Bi2WO4(TeO3)2 in C2/c, Pb on Bi's site
functional: r2SCAN+rVV10 with HSE06 band edges
remark: further charges may be stable
zero-phonon line (ZPL) for electron capture at q = 0: 3.06 eV
relaxation energy for electron capture in charge state 0: 0.71 eV
average phonon energy ⟨ħω⟩ for electron trapping at a defect of charge 0: 59 meV
lower bound on the electron–phonon coupling strength (Huang–Rhys S) for electron capture at defect charge 0: 12.0
classical nonradiative multiphonon (NMP) barrier for electron capture in charge state 0: 1.96 eV
emission peak energy for radiative electron capture in charge state 0: 2.36 eV

Fe5Nb(PO4)6 in P1, #1
functional: r2SCAN+U
Fe 3d PDOS per atom integrated over occupied states: 5.8
iron 3d band centre (filled states only, valence band top at zero): -5.41 eV
Nb 4d PDOS per atom integrated over occupied states: 2.5
niobium 4d band centre (filled states only, valence band top at zero): -6.17 eV
P 3p PDOS per atom integrated over occupied states: 1.0
phosphorus 3p band centre (filled states only, valence band top at zero): -6.39 eV

KIn2TaCl8 in P-1, #2
functional: r2SCAN+rVV10
computed electronic band gap: 0.9 eV

MgTi2O4 in P2_1, #4
functional: r2SCAN+U shifted to the HSE06 gap
computed excess of the optical onset over the energy gap: 0.20 eV
threshold energy for direct absorption of 10 per micrometer: 2.89 eV
α_dir(589 nm): 0.00 per μm
ideal solar cell efficiency for a 0.5 μm thick absorber with direct absorption only: 14.8 %

YbCuGa3 in C2/m, #12
functional: DFT (r2SCAN)
C46: -0.1 GPa

CaV3Sb4(001) slab in Fmmm, #69, terminated by Ca over 2 Sb
functional: DFT (r2SCAN)
local magnetic moment of the topmost V atoms: 1.74 μ_B

Au2HfIn in P4/mmm
functional: DFT (r2SCAN)
Bader volume averaged over Au sites: 23.1 Å3
Bader volume averaged over Hf sites: 13.9 Å3
Bader volume averaged over In sites: 18.3 Å3

Bi2InTaO7 in Imma
functional: DFT (r2SCAN)
remark: has imaginary modes; without LO-TO splitting
ω_max(Γ): 910 cm-1

LaGaAl2 in Cmcm, #63
functional: DFT (r2SCAN)
DOS at the Fermi level: 0.30 per eV per atom

Fe2RhPt in I4/mmm, #139
functional: DFT (r2SCAN)
dNN(Fe–Pt): 2.63 angstrom
dNN(Fe–Rh): 2.63 angstrom

Bi2S6O21 in P-1, #2
functional: r2SCAN shifted to the HSE06 gap
long-wavelength refractive index: 1.73
optical permittivity ε_opt: 3.00
optical constant n at 589 nm: 1.75
zero-frequency electronic birefringence Δn(0): 0.028
589 nm birefringence: 0.030
constringence: 48

Mg2BeCd3Te6 in P3m1
functional: TASK
electron band mass: 0.20 m₀